Computed values

compound; space group; theory; result; experimental value
chalcopyrite CuGaTe2; I-42d; hybrid DFT (HSE06); formation enthalpy -0.4 eV per atom; formation enthalpy -168.2 kJ/mol, or -0.4358 eV/atom
half-Heusler niobium iron antimonide; -; DFT (PBE); formation enthalpy -0.3 eV per atom; -
ordered Na3Hg0.5Cd0.5; Fm-3m; DFT (r2SCAN); net magnetization 0.0 μB per atom; -
B6 Ta1 Ti2; R-3m; DFT (PBE); "rigidity modulus 246.7 GPa; Young's modulus 569 GPa"; -
rock-salt MgSe; Fm-3m; GW (G0W0@PBE); calculated band gap Eg 3.0 eV; MgSe (zinc blende, F-43m): band gap 4.05 eV (300 K)
B1 Ga1 P2; R3m; DFT (PBEsol); calculated direct gap Eg,dir 1.220 eV; -
BaGa2; Imma; DFT (r2SCAN); bulk modulus K 38 GPa; -
PtCu3; Pm-3m; DFT (r2SCAN); mean atomic volume 13 Å³/atom; -
TiMo3; Cmmm; EAM (force field); lowest optical phonon frequency at Γ (imaginary shown as negative) 102.5 1/cm; -
lithium niobate; Pna2_1; DFT (r2SCAN); net magnetization 0.0 μB per atom; -
1T-TiSe2; P-3m1; r2SCAN+rVV10; "theoretical density 5.17 g/cc; decomposition energy ΔEd (compound minus competing phases) -40 meV atom⁻¹; cohesive energy 4.74 eV per atom; total density of states (TDOS) at EF 0.18 per eV per atom"; density 5.26 g/cm³ (hexagonal), cohesive energy 4.49 eV per atom (heats of formation)
GaVC2; R3m; DFT (LDA); calculated band gap Eg 0.5 eV; -